Calculated properties

2H-MoS₂ (space group P6₃/mmc), valence-band holes | HSE06 + SOC | Seebeck coefficient at 300 K and a carrier concentration of 1e+18 cm⁻³: 442 μV K⁻¹ | Seebeck coefficient at 300 K and a carrier concentration of 1e+19 cm⁻³: 248 μV K⁻¹ | Seebeck coefficient at 300 K and a carrier concentration of 1e+20 cm⁻³: 91 μV K⁻¹ | Seebeck coefficient at 300 K and a carrier concentration of 1e+21 cm⁻³: 21 μV K⁻¹
La4As2SbBi (space group P2/m), +2.4% uniaxial strain along [100], other dimensions held | DFT-r2SCAN | average DOS within approximately ±0.2 eV of the Fermi level: 0.068 states/eV per atom | strain energy per atom: 5.812 meV/atom | longitudinal stress in uniaxial tension (+) or compression (−): 2.373 GPa